DFT results

rhombohedral ordered Mg0.4Zn0.6S0.8Se0.2 (R3m, no. 160); PET-OMAD-S (machine-learned potential); c44 18.16 GPa; Poisson's ratio νH in the Hill approximation 0.337; speed of sound (longitudinal, polycrystalline) 5.182 km/s; transverse wave speed cT in a polycrystalline solid 2.572 km/s; θD from the mean sound velocity 310.7 K
cubic Pb6SiO8 (F-43m, no. 216); PBEsol; c44 27.51 GPa; median optical transition energy 5.127 eV; Poisson's ratio νH in the Hill approximation 0.252; speed of sound (longitudinal, polycrystalline) 2.875 km/s; transverse wave speed cT in a polycrystalline solid 1.655 km/s; θD from the mean sound velocity 202.6 K